Calculated properties

r²SCAN+rVV10 predicts that F-43m AlAs(110) on P-4m2 InGaAs2(112) [zincblende (110)] (remark: not checked against measurements) has a valence band offset (AlAs relative to InGaAs2) of -0.72 eV and a conduction band offset (AlAs relative to InGaAs2) of 0.71 eV.
r²SCAN+rVV10 gives VC10N2H8F3 (I222, #23) a formation energy per atom of -0.56 eV atom⁻¹.
r²SCAN+rVV10 predicts that IrGd3Te2 (I4/mmm, #139) has a maximum on-site magnetic moment of 7.06 Bohr magnetons, a spontaneous magnetization of 0.00 T, a magnitude of the spin polarisation of the Fermi-level density of states of 0.00 % and a ferromagnetic stabilization energy relative to the lowest competing magnetic order of -5.3 meV per magnetic atom.
r²SCAN+U+rVV10 shifted to the HSE06 gap gives Fe3Br8 (C2/m, #12) a refractive index in the long-wavelength limit of 2.05, a clamped-ion dielectric permittivity ε(∞) of 4.19, a refractive index at 589 nm of 2.21, a Δn (long-wavelength limit) of 0.179, a refractive-index anisotropy at 589 nm of 0.276 and a direct absorption onset at α = 1 μm⁻¹ of 2.83 eV.